Within r2SCAN meta-GGA, CrMn2GaN (space group P4/mmm) is found to have a distance to the convex hull of 70 meV/atom, a cohesive energy of the solid of 3.91 eV atom⁻¹, a DOS(EF) of 0.41 per eV per atom, a band value of the electronic specific heat coefficient of 4.80 mJ/(mol K²) and a theoretical density of 6.58 g/cc.

Au₂NbMg (space group P4/mmm) was studied in r2SCAN meta-GGA, where its distance to the convex hull equals 77 meV/atom, its cohesive energy of the solid equals 4.07 eV atom⁻¹, its DOS(EF) equals 0.66 per eV per atom, its band value of the electronic specific heat coefficient equals 6.24 mJ/(mol K²), its theoretical density equals 12.21 g/cc and its formation energy with SOC equals -0.351 eV atom⁻¹.

Pt3As2 (space group Ibam) was studied in r2SCAN meta-GGA, where its distance to the convex hull equals 59 meV/atom, its cohesive energy of the solid equals 4.86 eV atom⁻¹, its DOS(EF) equals 0.26 per eV per atom, its band value of the electronic specific heat coefficient equals 3.10 mJ/(mol K²), its theoretical density equals 14.46 g/cc and its formation energy with SOC equals -0.271 eV atom⁻¹.

Rh₅CoSc₂B₂ (space group P4/mbm) was studied in r2SCAN meta-GGA, where its distance to the convex hull equals 0.0 meV/atom, its cohesive energy of the solid equals 6.00 eV atom⁻¹, its DOS(EF) equals 0.49 per eV per atom, its band value of the electronic specific heat coefficient equals 11.5 mJ/(mol K²) and its theoretical density equals 8.72 g/cc.

Within r2SCAN meta-GGA, Zn₆NbZr₂ (space group P6/mmm) is found to have a distance to the convex hull of 78 meV/atom, a cohesive energy of the solid of 3.21 eV atom⁻¹, a DOS(EF) of 0.70 per eV per atom, a band value of the electronic specific heat coefficient of 14.94 mJ/(mol K²) and a theoretical density of 7.52 g/cc.

Pt₂PaLi₂ (space group R3̄m) was studied in r2SCAN meta-GGA, where its distance to the convex hull equals 0.0 meV/atom, its cohesive energy of the solid equals 4.96 eV atom⁻¹, its DOS(EF) equals 0.66 per eV per atom, its band value of the electronic specific heat coefficient equals 7.80 mJ/(mol K²), its theoretical density equals 12.24 g/cc and its formation energy with SOC equals -0.786 eV atom⁻¹.

CoCu₆F₁₂ (space group P1̄) was studied in r2SCAN+U, where its distance to the convex hull equals 82 meV/atom, its DOS(EF) equals 0.36 per eV per atom, its band value of the electronic specific heat coefficient equals 16.3 mJ/(mol K²) and its theoretical density equals 5.02 g/cc.

Within r2SCAN meta-GGA, NiDySb₂ (space group P4/nmm) (remark: 4f levels left out) is found to have a distance to the convex hull of 62 meV/atom, a DOS(EF) of 0.55 per eV per atom, a band value of the electronic specific heat coefficient of 5.16 mJ/(mol K²), a theoretical density of 8.75 g/cc and a formation energy with SOC of -0.755 eV atom⁻¹.

Ca₈As₅P (space group I4̄) was studied in r2SCAN+rVV10, where its distance to the convex hull equals 50 meV/atom, its cohesive energy of the solid equals 3.94 eV atom⁻¹, its DOS(EF) equals 0.75 per eV per atom, its band value of the electronic specific heat coefficient equals 24.6 mJ/(mol K²) and its theoretical density equals 3.48 g/cc.

Within r2SCAN meta-GGA, SnCr₄AgSe₈ (space group F4̄3m) is found to have a distance to the convex hull of 5 meV/atom, a cohesive energy of the solid of 3.58 eV atom⁻¹, a DOS(EF) of 0.27 per eV per atom, a band value of the electronic specific heat coefficient of 8.8 mJ/(mol K²), a theoretical density of 5.55 g/cc and a formation energy with SOC of -0.694 eV atom⁻¹.

Sn₂Ni₂La (space group I4/mmm) was studied in r2SCAN meta-GGA, where its distance to the convex hull equals 49 meV/atom, its cohesive energy of the solid equals 4.48 eV atom⁻¹, its DOS(EF) equals 0.75 per eV per atom, its band value of the electronic specific heat coefficient equals 8.85 mJ/(mol K²), its theoretical density equals 7.88 g/cc and its formation energy with SOC equals -0.530 eV atom⁻¹.

Ni₆CaGe₄ (space group P6̄m2) was studied in r2SCAN meta-GGA, where its distance to the convex hull equals 3 meV/atom, its cohesive energy of the solid equals 4.53 eV atom⁻¹, its DOS(EF) equals 0.43 per eV per atom, its band value of the electronic specific heat coefficient equals 11.1 mJ/(mol K²) and its theoretical density equals 7.64 g/cc.

Within r2SCAN meta-GGA, InY₂SrO (space group P4/mmm) is found to have a distance to the convex hull of 101 meV/atom, a cohesive energy of the solid of 4.54 eV atom⁻¹, a DOS(EF) of 0.42 per eV per atom, a band value of the electronic specific heat coefficient of 4.95 mJ/(mol K²) and a theoretical density of 5.60 g/cc.

Ta₂RbSe₄ (space group C2/m) was studied in r2SCAN+rVV10, where its distance to the convex hull equals 73 meV/atom, its cohesive energy of the solid equals 5.10 eV atom⁻¹, its DOS(EF) equals 0.26 per eV per atom, its band value of the electronic specific heat coefficient equals 4.27 mJ/(mol K²), its theoretical density equals 6.95 g/cc and its formation energy with SOC equals -1.051 eV atom⁻¹.

Within r2SCAN meta-GGA, AuSr₃Ge₃ (space group C2/m) is found to have a distance to the convex hull of 0.0 meV/atom, a cohesive energy of the solid of 3.66 eV atom⁻¹, a DOS(EF) of 0.30 per eV per atom, a band value of the electronic specific heat coefficient of 4.97 mJ/(mol K²), a theoretical density of 5.91 g/cc and a formation energy with SOC of -0.747 eV atom⁻¹.

Al₁₂TaMg₁₆ (space group I4̄3m) was studied in r2SCAN meta-GGA, where its distance to the convex hull equals 69 meV/atom, its cohesive energy of the solid equals 2.70 eV atom⁻¹, its DOS(EF) equals 0.47 per eV per atom, its band value of the electronic specific heat coefficient equals 31.9 mJ/(mol K²), its theoretical density equals 2.66 g/cc and its formation energy with SOC equals 0.004 eV atom⁻¹.

Cu₂O₂F (space group I4/mmm) was studied in r2SCAN meta-GGA, where its distance to the convex hull equals 162 meV/atom, its cohesive energy of the solid equals 3.73 eV atom⁻¹, its DOS(EF) equals 0.34 per eV per atom, its band value of the electronic specific heat coefficient equals 4.00 mJ/(mol K²) and its theoretical density equals 4.36 g/cc.

Within r2SCAN meta-GGA, Au₂Y₇Te₂ (space group Imm2) is found to have a distance to the convex hull of 0.0 meV/atom, a cohesive energy of the solid of 4.63 eV atom⁻¹, a DOS(EF) of 0.66 per eV per atom, a band value of the electronic specific heat coefficient of 17.2 mJ/(mol K²), a theoretical density of 6.80 g/cc and a formation energy with SOC of -0.984 eV atom⁻¹.

Zn₃PdBa₃ (space group C2/m) was studied in r2SCAN meta-GGA, where its distance to the convex hull equals 38 meV/atom, its cohesive energy of the solid equals 2.41 eV atom⁻¹, its DOS(EF) equals 0.62 per eV per atom, its band value of the electronic specific heat coefficient equals 10.29 mJ/(mol K²) and its theoretical density equals 5.50 g/cc.

Within r2SCAN meta-GGA, MnRhAs (space group Pnma) is found to have a distance to the convex hull of 9 meV/atom, a cohesive energy of the solid of 4.36 eV atom⁻¹, a DOS(EF) of 0.65 per eV per atom, a band value of the electronic specific heat coefficient of 4.62 mJ/(mol K²) and a theoretical density of 8.55 g/cc.

Within r2SCAN meta-GGA, PdSc₂Ge₂ (space group P4/mbm) is found to have a distance to the convex hull of 27 meV/atom, a cohesive energy of the solid of 4.90 eV atom⁻¹, a DOS(EF) of 0.59 per eV per atom, a band value of the electronic specific heat coefficient of 6.90 mJ/(mol K²) and a theoretical density of 6.35 g/cc.

Ti11Ir4Zn9 (space group Cmmm) was studied in r2SCAN meta-GGA, where its distance to the convex hull equals 45 meV/atom, its cohesive energy of the solid equals 4.37 eV atom⁻¹, its DOS(EF) equals 0.44 per eV per atom, its band value of the electronic specific heat coefficient equals 25.0 mJ/(mol K²), its theoretical density equals 8.35 g/cc and its formation energy with SOC equals -0.482 eV atom⁻¹.

Sn₂PtNi (space group P3̄m1) was studied in r2SCAN meta-GGA, where its distance to the convex hull equals 0.0 meV/atom, its cohesive energy of the solid equals 4.65 eV atom⁻¹, its DOS(EF) equals 0.41 per eV per atom, its band value of the electronic specific heat coefficient equals 3.84 mJ/(mol K²), its theoretical density equals 10.95 g/cc and its formation energy with SOC equals -0.416 eV atom⁻¹.

Ga₁₀CoLa₂ (space group I4/mmm) was studied in r2SCAN meta-GGA, where its distance to the convex hull equals 0.0 meV/atom, its cohesive energy of the solid equals 3.65 eV atom⁻¹, its DOS(EF) equals 0.28 per eV per atom, its band value of the electronic specific heat coefficient equals 8.5 mJ/(mol K²) and its theoretical density equals 7.00 g/cc.

ZnCoFe₂N (space group P4/mmm) was studied in r2SCAN meta-GGA, where its distance to the convex hull equals 81 meV/atom, its cohesive energy of the solid equals 4.14 eV atom⁻¹, its DOS(EF) equals 0.54 per eV per atom, its band value of the electronic specific heat coefficient equals 6.30 mJ/(mol K²) and its theoretical density equals 7.73 g/cc.

Ti₈CO₃ (space group C2/m) was studied in r2SCAN meta-GGA, where its distance to the convex hull equals 10 meV/atom, its cohesive energy of the solid equals 6.15 eV atom⁻¹, its DOS(EF) equals 0.50 per eV per atom, its band value of the electronic specific heat coefficient equals 14.3 mJ/(mol K²) and its theoretical density equals 4.97 g/cc.

IrZrSr₂O₆ (space group I4/m) was studied in r2SCAN meta-GGA, where its distance to the convex hull equals 0.0 meV/atom, its cohesive energy of the solid equals 6.07 eV atom⁻¹, its DOS(EF) equals 0.33 per eV per atom, its band value of the electronic specific heat coefficient equals 7.8 mJ/(mol K²), its theoretical density equals 7.06 g/cc and its formation energy with SOC equals -2.739 eV atom⁻¹.

Within r2SCAN meta-GGA, FeTiAs (space group P4/nmm) is found to have a distance to the convex hull of 26 meV/atom, a cohesive energy of the solid of 4.75 eV atom⁻¹, a DOS(EF) of 0.26 per eV per atom, a band value of the electronic specific heat coefficient of 1.86 mJ/(mol K²) and a theoretical density of 6.90 g/cc.

SrAg2AlS4 (space group I222) was studied in r2SCAN meta-GGA, where its distance to the convex hull equals 17 meV/atom, its cohesive energy of the solid equals 3.95 eV atom⁻¹, its DOS(EF) equals 0.37 per eV per atom, its band value of the electronic specific heat coefficient equals 6.88 mJ/(mol K²) and its theoretical density equals 4.39 g/cc.

Within r2SCAN meta-GGA, TaSiP (space group P4/nmm) is found to have a distance to the convex hull of 28 meV/atom, a cohesive energy of the solid of 5.99 eV atom⁻¹, a DOS(EF) of 0.23 per eV per atom, a band value of the electronic specific heat coefficient of 1.62 mJ/(mol K²), a theoretical density of 8.81 g/cc and a formation energy with SOC of -0.653 eV atom⁻¹.

Within r2SCAN meta-GGA, Nb₂As (space group Pnma) is found to have a distance to the convex hull of 55 meV/atom, a cohesive energy of the solid of 5.83 eV atom⁻¹, a DOS(EF) of 0.52 per eV per atom, a band value of the electronic specific heat coefficient of 3.69 mJ/(mol K²) and a theoretical density of 8.48 g/cc.

Within r2SCAN meta-GGA, IrZr₅ (space group C2/m) is found to have a distance to the convex hull of 75 meV/atom, a cohesive energy of the solid of 6.24 eV atom⁻¹, a DOS(EF) of 1.13 per eV per atom, a band value of the electronic specific heat coefficient of 16.02 mJ/(mol K²), a theoretical density of 8.45 g/cc and a formation energy with SOC of -0.305 eV atom⁻¹.